Calculated properties

Q: What does r²SCAN+rVV10 give for monoclinic CrSc2Cs3Te6 [No. 12]?
A: The Cr spin moment magnitude (with SOC) is 3.24 μ_B and the total spin magnetic moment with spin-orbit coupling is 3.01 μB per formula unit.

Q: What does HSE03 give for cubic Cu4WHf [No. 216]?
A: The computed VBM–CBM gap is 0.00 eV.

Q: What does r2SCAN give for Zr2FeIn [P4/mmm]?
A: The 5p-projected electron count per In site in the occupied bands is 2.4 and the occupied In 5p band centre relative to E_F is -2.72 eV.

Task: estimate the r2SCAN result for tetragonal GaZn2NiLa [No. 123].
Answer: 5d-projected electron count per La site in the occupied bands 2.8, occupied La 5d band centre relative to E_F -2.07 eV, 4f-projected electron count per La site in the occupied bands 0.1, occupied La 4f band centre relative to E_F -1.98 eV, 3d-projected electron count per Ni site in the occupied bands 9.0 and occupied Ni 3d band centre relative to E_F -2.44 eV

Task: estimate the LDA result for Cs2SnF3Br [I4mm].
Answer: average volume per atom 27.8 Å3/atom

Q: What does r2SCAN give for monoclinic W2V2Nb3 [No. 12]?
A: The bulk elastic modulus is 211 GPa.

Task: estimate the r²SCAN+SOC result for tetragonal CuZn4 [No. 139] (at the lattice parameters of Pt4Cu).
Answer: near-Fermi-level density of states (DOS, window half-width ≈ 0.2 eV) 0.271 states/eV per atom

Task: estimate the r²SCAN+rVV10 result for hexagonal Bi2RhHo6 [No. 189].
Answer: G-modulus 33.3 GPa, Young's modulus (Y) 85.8 GPa, transverse contraction ratio 0.29, volumetric mass density 10.3 g/cm^3, incompressibility K 67.8 GPa and universal anisotropy factor A_U 0.43

Task: estimate the r²SCAN+U result for Ba2CuTeO6 [I4/mmm].
Answer: 5p-projected electron count per Ba site in the occupied bands 5.9, DOS-weighted average of E − E_VBM over occupied Ba 5p states -10.42 eV, 3d-projected electron count per Cu site in the occupied bands 9.2, DOS-weighted average of E − E_VBM over occupied Cu 3d states -3.79 eV, 5s-projected electron count per Te site in the occupied bands 0.7 and DOS-weighted average of E − E_VBM over occupied Te 5s states -9.50 eV

Task: estimate the PBEsol result for rhombohedral GaZr2N [No. 166] (at the lattice parameters of Ti2GaN).
Answer: near-Fermi-level density of states (DOS, window half-width ≈ 0.2 eV) 0.271 states/eV per atom, avg. Fermi velocity v_F 5.732 10⁵ m/s, direction-averaged Drude plasma frequency 4.643 eV, in-plane Drude plasma frequency 4.739 eV, c-axis Drude plasma frequency 4.443 eV and ⟨ρλ⟩ (orientational average) 14.73 10⁻¹⁶ Ω m²

Task: estimate the r2SCAN result for Rh2InTe [P21/c].
Answer: principal component of the electric field gradient at the indium site -7.67 ×10²¹ V/m², η of the EFG at In 0.97, size of the In NMR quadrupolar coupling C_Q 143 MHz, max. NQR freq. (In) 22.0 MHz, principal component of the electric field gradient at the tellurium site -10.8 ×10²¹ V/m² and η of the EFG at Te 0.34

Q: What does r2SCAN give for orthorhombic PbS3O10 [No. 60]?
A: The bulk elastic modulus is 28 GPa.

Task: estimate the r2SCAN result for tetragonal AlNiMg2La [No. 123].
Answer: formation energy from the elements -0.27 eV/atom

Task: estimate the r²SCAN+rVV10 result for amorphous (HfO2)0.693(La2O3)0.307 (remark: a learned potential made the glass).
Answer: gravimetric density 7.709 g/cm^3, Young's modulus (Y) 104.453 GPa, average coordination number of the cations 6.495, average nearest-neighbor bond length 2.302 Å and ΔE_f -3.755 eV/atom

Task: estimate the r2SCAN result for tetragonal AlZn3Mg4Ba2 [No. 115].
Answer: size of the Al NMR quadrupolar coupling C_Q 7.82 MHz and max. NQR freq. (Al) 2.35 MHz

Q: What does r²SCAN+rVV10 give for C28H16Cu2F8N2O10 [P-1]?
A: The shortest Cu–O bond length is 1.93 Å.